DFT results

compound & symmetry & method & unit cell volume (Z = 1) [Å³] & volume per atom [Å³] \\
\hline
Ti$_2$WCu & P4/mmm, #123 & r²SCAN-L & 61.29 & 15.32 \\